First-principles data

According to rev-vdW-DF2, Sm-type Y has a magnetic moment of 0.00 μB/atom. According to r2SCAN, Ga1 Gd3 O1 (space group Pm-3m, no. 221) has a magnetic moment of 0.00 μB/atom. According to r2SCAN, Al1 O4 Sr2 (space group I4/mmm, no. 139) has a magnetic moment of 0.14 μB/atom. According to PBEsol+SOC, As1 Cu1 Mn1 (space group P4/nmm, no. 129) (-2% biaxial strain in the (001) plane) (remark: not the ground state) has a magnetic moment of 0.86 μB/atom. At the r2SCANh level, Mg1 O7 W2 (space group P2<sub>1</sub>/m, no. 11) shows a magnetic moment of 0.00 μB/atom. At the r2SCAN+U level, F6 Li1 Ra1 V1 (space group C2, no. 5) shows a magnetic moment of 0.22 μB/atom. According to r2SCAN, Ag2 Co1 Cu2 (space group I4/mmm, no. 139) (+2% biaxial strain in the (001) plane, other dimensions held) has a magnetic moment of 0.36 μB/atom. At the r2SCAN+rVV10 level, Bi1 Ga3 O6 (space group Pbca, no. 61) shows a magnetic moment of 0.00 μB/atom. According to HSE06, the (11-20) surface of Fe1 Ir2 Pd1 (space group R3m, no. 160) (8.1 Å film) has a magnetic moment of 0.81 μB/atom. At the r2SCANh level, Ba1 O16 Ta6 (space group Amm2, no. 38) shows a magnetic moment of 0.00 μB/atom. According to r2SCAN+U, Co1 Cu1 F6 Sr1 (space group C2, no. 5) has a magnetic moment of 0.00 μB/atom. According to r2SCAN, Al2 Cr1 Pd9 (space group P4/mmm, no. 123) has a magnetic moment of 0.00 μB/atom. At the r2SCAN level, CsSi2BO6 (space group I41/acd) shows a magnetic moment of 0.00 μB/atom. According to r2SCAN-L, Cu2 Ni1 Rh1 (space group Pmm2, no. 25) has a magnetic moment of 0.30 μB/atom. At the r2SCAN level, Ca1 In4 Sn4 (space group I4/mmm, no. 139) shows a magnetic moment of 0.00 μB/atom. At the r2SCAN level, Al1 Co2 La2 Mg3 (space group Cm, no. 8) shows a magnetic moment of 0.00 μB/atom. At the r2SCAN+U level, F15 Ti1 Zr3 (space group C2/c, no. 15) shows a magnetic moment of 0.05 μB/atom. According to r2SCAN, ordered SrSe<sub>0.25</sub>S<sub>0.75</sub> (space group C2/m, no. 12) has a magnetic moment of 0.00 μB/atom. According to HSE12s, PtNi4 (space group I4/mmm) has a magnetic moment of 0.87 μB/atom. According to r2SCAN, Co5 Sc12 Te1 (space group Immm, no. 71) has a magnetic moment of 0.05 μB/atom. According to HSE06, Co1 K1 O2 (space group P4/nmm, no. 129) (-2% biaxial strain in the (001) plane) (remark: not the ground state) has a magnetic moment of 1.00 μB/atom. At the r2SCAN+rVV10 level, Bi2 Ti1 Y6 (space group P-62m, no. 189) shows a magnetic moment of 0.05 μB/atom. According to PBEsol, Mn<sub>2</sub>AlB<sub>2</sub> MAB phase (-1% uniaxial strain along [100]) has a magnetic moment of 0.14 μB/atom. According to HSEsol, Ba3 Ni1 O4 (space group R-3c, no. 167) (+2.4% uniaxial strain along [11-20], other dimensions held) has a magnetic moment of 0.25 μB/atom. At the r2SCAN level, Pr4Mn8GeSi3C4 (space group Pm) (remark: 4f moments left out) shows a magnetic moment of 0.00 μB/atom. According to r2SCAN, Al3 Zr5 (space group I4/mcm, no. 140) has a magnetic moment of 0.32 μB/atom. At the r2SCAN level, Fe1 Rh4 Si2 (space group Pnma, no. 62) shows a magnetic moment of 0.56 μB/atom. At the HISS level, Mn1 S3 Se3 Ti2 (space group Cm, no. 8) shows a magnetic moment of 0.33 μB/atom. According to r2SCAN, Ta3GaC (space group Cmcm) has a magnetic moment of 0.00 μB/atom. At the r2SCAN+rVV10 level, Fe2 Te2 Y5 (space group Cmcm, no. 63) shows a magnetic moment of 0.00 μB/atom. At the r2SCAN+U level, Fe2 Ga1 In3 O9 (space group Cmcm, no. 63) shows a magnetic moment of 0.00 μB/atom. At the PBEsol level, Fe1 O1 Sn2 Ti5 (space group Cm, no. 8) shows a magnetic moment of 0.27 μB/atom.